compound; space group; method; unit cell volume [Å³]; number of atoms in the cell
cubic Re4ZrHf; #216; TPSS; 411.9; 24